| Crystal | Symmetry | Theory | Remark | Magnetic moment per formula unit [μB] |
|---|---|---|---|---|
| InGa2AlO6 | P21/m, No. 11 | r²SCAN | - | 0.00 |
| K2Cd17 | R-3m, No. 166 | GGA-PBEsol | - | 0.00 |
| DyAgCu3Au | R3m | r²SCAN | another spin order may be lower | 4.96 |
| MnCoPtAl | F-43m, No. 216 | mBEEF | - | 5.03 |
| B1 UAs | - | HISS | doubtful: the cells may be in different spin or electronic states, so their differences needn't come from the stated change; another spin order may be lower | 2.88 |
| MnFeCr4O8 | Imm2, No. 44 | PBE+U | another spin order may be lower | 0.99 |
| Mn4NO | I41md | optB86b-vdW | not the ground state | 8.14 |
| Ce2CrN3 | Immm | r²SCAN | - | 0.00 |
| SrCo4BiO7 | Cmc21 | PBE+U | - | 0.08 |
| Na3NiF6 | C2/m, No. 12 | r2SCAN+U | the magnetic order is undecided | 1.0 |
| CdCl2-type NiCl2 | R-3m, No. 166 | HSE | other calculations of this phase find no net moment | 2.00 |
| Rb2GeBr6 | Fm-3m | HSE06+D3 | - | 0.00 |
| Ba2ZnSb2 | Ibam | r²SCAN | - | 0.00 |
| Mn2Pd4ZnGa | Cmmm, No. 65 | GGA-PBE | - | 0.00 |
| In6Te5 | R-3m, No. 166 | r2SCAN+rVV10 | - | 0.00 |
| KOCN | Pbcm, No. 57 | r²SCAN | - | 0.00 |
| CdMnS2 | P3m1, No. 156 | r²SCAN | - | 0.00 |
| half-Heusler MgNiSb | - | r²SCAN | - | 0.00 |
| EuMo6S8 | R-3 | GGA-PBE | - | 6.51 |
| SnP2N4 | Pna21 | r2SCAN+rVV10 | - | 0.00 |
| Sr7NiGe | P-6m2, No. 187 | GGA-PBEsol | - | 0.00 |
| MgZn3Te4 | I-42m, No. 121 | r²SCAN | - | 0.00 |
| RbCr2Cl6 | Cm, No. 8 | r2SCAN+U+rVV10 | the magnetic order is undecided | 0.00 |
| Mn2CrB6 | P6/mmm, No. 191 | r2SCAN+SOC | another spin order may be lower | 6.28 |
| Sn11SiO24 | Cmmm, No. 65 | HSE | - | 0.00 |
| TiCo3 | I4/mmm | GGA-PBEsol | - | 2.88 |
| YSb3O6 | R-3 | HSE | - | 0.00 |
| V2RuOs | Fm-3m | r²SCAN | - | 1.55 |
| Fe4WTeO12 | Cmmm, No. 65 | HSEsol | another spin order may be lower | 4.00 |
| Li3YGa2O6 | P-31m, No. 162 | r2SCAN+rVV10 | - | 0.00 |
| LiMoN2 | R3m, No. 160 | r²SCAN | the magnetic order is undecided | 0.3 |
| C-type Lu2O3 | - | r²SCAN | - | 0.00 |